Computed values

| crystal | method | elastic constant (C11) [GPa] | elastic constant (C12) [GPa] | elastic constant (C44) [GPa] |
|---|---|---|---|---|
| double perovskite Cs2LiLuCl6 | r²SCAN+rVV10 | 42.9 | 19.0 | 18.0 |